InAl6Sb3As4 in C2/m by r²SCAN → average distance from the In site to its 6 nearest neighbors 2.864 Å